crystal	space group	case	theory	remark	result
BiNiCrO5	P-1	-	r2SCAN+U	-	Ni spin moment magnitude (with SOC) 1.68 Bohr magnetons; Cr spin moment magnitude (with SOC) 0.74 Bohr magnetons; total spin moment (SOC included) 1.00 μB per formula unit
YZr₇	Fm3̄m	-	r2SCAN	-	compression modulus 81 GPa
junction between In₀.₈₇₅Ga₀.₁₂₅As₀.₅₆₂₅Sb₀.₄₃₇₅ and Al₀.₁₂₅Ga₀.₈₇₅As₀.₂₅Sb₀.₇₅, (001) orientation, at the in-plane lattice constant of GaSb	-	-	HSE06 + SOC	-	conduction-band offset (Al₀.₁₂₅Ga₀.₈₇₅As₀.₂₅Sb₀.₇₅ minus In₀.₈₇₅Ga₀.₁₂₅As₀.₅₆₂₅Sb₀.₄₃₇₅) 0.449 eV; valence-band offset (In₀.₈₇₅Ga₀.₁₂₅As₀.₅₆₂₅Sb₀.₄₃₇₅ minus Al₀.₁₂₅Ga₀.₈₇₅As₀.₂₅Sb₀.₇₅) -0.0662 eV; theoretical bandgap of In₀.₈₇₅Ga₀.₁₂₅As₀.₅₆₂₅Sb₀.₄₃₇₅ 0.0982 eV; theoretical bandgap of Al₀.₁₂₅Ga₀.₈₇₅As₀.₂₅Sb₀.₇₅ 0.481 eV
Hf₆RuAs₂	P6̄2m	99Ru Mössbauer spectrum	r2SCAN	-	isomer shift at Ru nuclei with respect to a metallic Ru absorber 0.30 mm/s; ruthenium nuclear quadrupole coupling e²Qq 1.41 mm/s; principal EFG component Vzz at the Ru site 18.2 ×10²¹ V/m²; quadrupole asymmetry parameter for ruthenium 0.00
NbN₂F₅	Imm2	-	r2SCAN+rVV10	-	upper limit of the phonon spectrum 2417 cm^-1; average phonon frequency ⟨ω⟩ 348 cm^-1; Debye temperature θD from the average phonon frequency 668 K; largest phonon band gap 1664 cm^-1; zero-point energy correction 64.8 meV/atom; specific heat at constant volume at 298 K 0.745 J g⁻¹ K⁻¹
BaAl₂Se₂S₂	Cccm	-	r2SCAN+rVV10	-	me*[100] 0.48 m0; electron effective mass along b 0.53 m0; me*[001] 1.4 m0
Sr₃Sc₂O₆	I4/mmm	Li incorporated on the Sr sublattice (LiSr), crystallographic site 4e at (0, 0, 0.18), synthesis conditions most favoring the defect	r2SCAN with HSE06 band edges	further charges may be stable	defect formation energy ΔHD,q (q = +1, EF = EV) 2.01 eV; defect formation energy ΔHD,q (q = 0, EF = EV) 1.96 eV; defect formation energy ΔHD,q (q = -1, EF = EV) 2.58 eV
Ca₂CrNbO₆	P2₁/c	-	Boltzmann equation in r2SCAN+U	-	coherence fraction κC/κL at 600 K (r2SCAN+U, BTE) 22.34 %; r2SCAN+U BTE mode-averaged phonon linewidth normalized by frequency at 600 K 3.99 %
V₃WCr	C2/m	-	r2SCAN	-	real dielectric function ε1(633 nm) 1.1; ε2 at 633 nm 27
HfTi2	P-62m	-	HISS	-	theoretical energy band gap 0.00 eV
TiTa₂SiC₄	P3m1	-	SevenNet-0 (machine-learned potential)	-	mean atomic volume 12.9 Å³ per atom
Ga5Al3Sb4As4	Amm2	-1.5% uniaxial strain along [100]	PET-OMat-S (machine-learned potential)	-	lowest optical phonon frequency at Γ (imaginary shown as negative) 49.75 cm^-1